r²SCAN run on Cu₃MoS₄ (P-43m), calculated at 300 K finished: frequency ω at which the normalized cumulative κL reaches 50% = 37 cm-1, frequency ω at which the normalized cumulative κL reaches 90% = 77 cm-1
r²SCAN run on Ca₃BCNCl₂ (Pnma), calculated at 300 K finished: frequency ω at which the normalized cumulative κL reaches 50% = 79 cm-1, frequency ω at which the normalized cumulative κL reaches 90% = 205 cm-1
r²SCAN+rVV10 run on CsMnP (P4/nmm), at 600 K finished: frequency ω at which the normalized cumulative κL reaches 50% = 42 cm-1, frequency ω at which the normalized cumulative κL reaches 90% = 154 cm-1
r²SCAN+rVV10 run on AlPSe3S (P1), at 600 K finished: frequency ω at which the normalized cumulative κL reaches 50% = 41 cm-1, frequency ω at which the normalized cumulative κL reaches 90% = 123 cm-1
r²SCAN run on C15 TaCo₂, calculated at 600 K finished: frequency ω at which the normalized cumulative κL reaches 50% = 151 cm-1, frequency ω at which the normalized cumulative κL reaches 90% = 228 cm-1
r²SCAN run on Mg₂Sn₃O₈ (C2/m), calculated at 300 K finished: frequency ω at which the normalized cumulative κL reaches 50% = 64 cm-1, frequency ω at which the normalized cumulative κL reaches 90% = 164 cm-1
r²SCAN run on Zn₂Ga₂O₅ (R3m), calculated at 600 K finished: frequency ω at which the normalized cumulative κL reaches 50% = 84 cm-1, frequency ω at which the normalized cumulative κL reaches 90% = 265 cm-1
r²SCAN run on Sr₆MnN₅ (P6₃/mcm), calculated at 300 K finished: frequency ω at which the normalized cumulative κL reaches 50% = 46 cm-1, frequency ω at which the normalized cumulative κL reaches 90% = 143 cm-1
r²SCAN+U run on MgNiCoF₆ (P-31c), calculated at 600 K finished: frequency ω at which the normalized cumulative κL reaches 50% = 77 cm-1, frequency ω at which the normalized cumulative κL reaches 90% = 212 cm-1
r²SCAN run on GaAl₃N₄ (Pmn2₁), calculated at 600 K finished: frequency ω at which the normalized cumulative κL reaches 50% = 105 cm-1, frequency ω at which the normalized cumulative κL reaches 90% = 315 cm-1
r²SCAN run on Sm₃CuSiS₇ (P6₃), calculated at 600 K finished: frequency ω at which the normalized cumulative κL reaches 50% = 41 cm-1, frequency ω at which the normalized cumulative κL reaches 90% = 105 cm-1
r²SCAN run on Sm₃NiAlS₇ (P6₃), calculated at 300 K finished: frequency ω at which the normalized cumulative κL reaches 50% = 36 cm-1, frequency ω at which the normalized cumulative κL reaches 90% = 84 cm-1
r²SCAN run on MnGa₂S₄ (P-42m), calculated at 600 K finished: frequency ω at which the normalized cumulative κL reaches 50% = 52 cm-1, frequency ω at which the normalized cumulative κL reaches 90% = 104 cm-1
r²SCAN+U run on MnIn₂TiO₆ (R3), calculated at 300 K finished: frequency ω at which the normalized cumulative κL reaches 50% = 60 cm-1, frequency ω at which the normalized cumulative κL reaches 90% = 131 cm-1
r²SCAN+rVV10 run on BiInSeS₂ (P2₁/m), calculated at 300 K finished: frequency ω at which the normalized cumulative κL reaches 50% = 26 cm-1, frequency ω at which the normalized cumulative κL reaches 90% = 97 cm-1
r²SCAN+U run on MnIn₂SnO₆ (R3), calculated at 600 K finished: frequency ω at which the normalized cumulative κL reaches 50% = 59 cm-1, frequency ω at which the normalized cumulative κL reaches 90% = 153 cm-1
r²SCAN run on GeRuTe (P2₁/c), calculated at 300 K finished: frequency ω at which the normalized cumulative κL reaches 50% = 71 cm-1, frequency ω at which the normalized cumulative κL reaches 90% = 148 cm-1
r²SCAN run on Bi₂CdGeO₆ (Pbcn), calculated at 300 K finished: frequency ω at which the normalized cumulative κL reaches 50% = 51 cm-1, frequency ω at which the normalized cumulative κL reaches 90% = 424 cm-1
r²SCAN+U run on Ca₂CoF₆ (P2₁/c), calculated at 300 K finished: frequency ω at which the normalized cumulative κL reaches 50% = 53 cm-1, frequency ω at which the normalized cumulative κL reaches 90% = 239 cm-1
r²SCAN+rVV10 run on Sn₂WO₅ (P2₁/c), calculated at 300 K finished: frequency ω at which the normalized cumulative κL reaches 50% = 30 cm-1, frequency ω at which the normalized cumulative κL reaches 90% = 185 cm-1
r²SCAN+U run on BaSrMnO4 (I4mm), at 300 K finished: frequency ω at which the normalized cumulative κL reaches 50% = 66 cm-1, frequency ω at which the normalized cumulative κL reaches 90% = 275 cm-1
r²SCAN+rVV10 run on YSbSe₃ (P2₁/m), calculated at 600 K finished: frequency ω at which the normalized cumulative κL reaches 50% = 31 cm-1, frequency ω at which the normalized cumulative κL reaches 90% = 89 cm-1
r²SCAN run on LaSbO₄ (C2/c), calculated at 300 K finished: frequency ω at which the normalized cumulative κL reaches 50% = 64 cm-1, frequency ω at which the normalized cumulative κL reaches 90% = 184 cm-1
r²SCAN+U run on CaMnP4O12 (C2/c), at 300 K finished: frequency ω at which the normalized cumulative κL reaches 50% = 84 cm-1
r²SCAN+rVV10 run on W₃MoTe₆Se₂ (P-6m2), calculated at 300 K finished: frequency ω at which the normalized cumulative κL reaches 50% = 50 cm-1, frequency ω at which the normalized cumulative κL reaches 90% = 95 cm-1
r²SCAN run on MgRuO₄ (P2/c), calculated at 600 K finished: frequency ω at which the normalized cumulative κL reaches 50% = 89 cm-1, frequency ω at which the normalized cumulative κL reaches 90% = 271 cm-1
r²SCAN+rVV10 run on AuAsSe (Pca2₁), calculated at 300 K finished: frequency ω at which the normalized cumulative κL reaches 50% = 35 cm-1, frequency ω at which the normalized cumulative κL reaches 90% = 78 cm-1
r²SCAN run on HfO2 (Pbca), at 600 K finished: frequency ω at which the normalized cumulative κL reaches 50% = 77 cm-1, frequency ω at which the normalized cumulative κL reaches 90% = 364 cm-1
r²SCAN run on InHfTaO₆ (P-31c), calculated at 300 K finished: frequency ω at which the normalized cumulative κL reaches 50% = 51 cm-1, frequency ω at which the normalized cumulative κL reaches 90% = 174 cm-1
r²SCAN run on wurtzite-derived Zn₃MoN₄, calculated at 300 K finished: frequency ω at which the normalized cumulative κL reaches 50% = 63 cm-1, frequency ω at which the normalized cumulative κL reaches 90% = 139 cm-1
r²SCAN+rVV10 run on α-TiNBr, calculated at 600 K finished: frequency ω at which the normalized cumulative κL reaches 50% = 83 cm-1, frequency ω at which the normalized cumulative κL reaches 90% = 504 cm-1
r²SCAN run on PKU-5 (Al4B6O15), at 300 K finished: frequency ω at which the normalized cumulative κL reaches 50% = 91 cm-1, frequency ω at which the normalized cumulative κL reaches 90% = 197 cm-1